compound	space group	system	lab value	functional	remark	result
SiO2	Cc	B on Si's site, site 4a at 0 0.13 0	-	r²SCAN with HSE06 band edges	further charges may be stable	zero-phonon line for electron capture in charge state 0 4.34 eV; relaxation energy for electron capture in charge state 0 1.60 eV; mean phonon energy ħω for electron capture at q = 0 100 meV; lower-bound Huang-Rhys factor for capture of an electron by the defect with charge 0 16.0; classical electron capture barrier for charge state 0 1.17 eV; E_em (radiative e⁻ capture, initial charge 0) 2.74 eV
WRu3	P63/mmc	-	-	r2SCAN meta-GGA	-	W-projected mean phonon frequency 121 1/cm; Ru-projected mean phonon frequency 187 1/cm
orthorhombic Y₄ZnS₂	Cmcm	-	-	r2SCAN meta-GGA	-	real part of the dielectric constant at a wavelength of 633 nm 0.34; ε″(633 nm) 10
orthorhombic LaTaN₂O	Ima2	-	LaTaN2O (perovskite): optical gap 2.0 eV (powder, 298 K, diffuse reflectance onset)	r2SCAN meta-GGA	-	calculated band gap 1.4 eV
monoclinic V₃MoS₈	Cm	for T = 300 K	-	r²SCAN+rVV10	metallic, and in good metals electrons carry most of the heat; the lattice part leaves out scattering by electrons, so may be too high	lattice thermal conductivity along the a axis within a single 100 nm grain 0.86 W/m·K; b-axis κ_ph within one 100 nm crystallite 30 W/m·K; lattice contribution to the thermal conductivity along c within one grain of size 100 nm 24 W/m·K
Ag2HfI8	C2/m	-	-	r²SCAN+rVV10	-	calculated band gap 1.2 eV
triclinic C₁₈H₂₀N₂NiO₄	P-1	-	-	r²SCAN+rVV10	-	electric field gradient V_zz at N 8.64 ×10²¹ V/m²; quadrupole asymmetry parameter for nitrogen 0.31; magnitude of C_Q(N) 4.27 MHz; highest zero-field quadrupole resonance frequency of the N nuclei 3.54 MHz; electric field gradient V_zz at Ni -19.8 ×10²¹ V/m²; quadrupole asymmetry parameter for nickel 0.30
orthorhombic LaPdGe₂	Cmcm	-	-	r2SCAN meta-GGA	-	Δ_SC 0.12 meV; London length λ_L 55 nm; ξ 800 nm; γ (with electron-phonon mass enhancement) 4.7 mJ/(K² mol of formula units); density of states at the Fermi level for both spins 0.34 per eV per atom; ω_p 4.4 eV
trigonal BaAg₂S₂	P-3m1	Ag 3d core level, reference: silver, in space group 225	-	r2SCAN meta-GGA	-	core-level-to-VBM binding energy difference 367.51 eV; core-level shift -0.79 eV; initial-state contribution to the binding energy shift -1.74 eV; relaxation contribution to the binding energy shift 0.94 eV
hexagonal Hf₆BP₂	P-62m	-	-	r2SCAN meta-GGA	metallic, and in good metals electrons carry most of the heat	Pugh ratio (K/G) 1.52; longitudinal wave velocity 4.95 km/s; transverse sound velocity 2.93 km/s; average sound velocity 3.24 km/s; characteristic Debye temperature Θ 375 K; amorphous limit of the lattice thermal conductivity 0.91 W/m·K
triclinic HgNi₈Co₃(PO₄)₈	P1	-	-	r²SCAN+U	-	calculated E_g (with SOC) 3.51 eV
monoclinic Li₄NiSbO₆	C2	-	-	r²SCAN+U	-	magnetization M 0.0 Bohr magnetons per atom
orthorhombic CsB₃O₅	P2₁2₁2₁	-	-	r²SCAN+D4	-	heat of formation -2.6 eV per atom
yavapaiite-type BaGe(PO₄)₂	-	Tb incorporated on the Ba sublattice, under the most favorable growth conditions for the defect	-	r²SCAN with HSE06 band edges	-	E_f(q = +1, E_F = E_VBM) -1.27 eV; E_f(q = -1, E_F = E_VBM) 7.51 eV
SiC(110) [F-43m] with a CuGaSe₂(110) [I-42d] overlayer	-	-	-	r²SCAN+rVV10 with HSE06 band edges	-	valence-band offset (film minus the substrate) 0.700 eV; conduction-band offset (film minus the substrate) -0.160 eV
amorphous Ti59La41 oxide	-	-	-	r²SCAN+rVV10	a learned potential made the glass; this method failed its lab check; its conductivities tend to be low	κ_AF(600 K) 0.966 W/m·K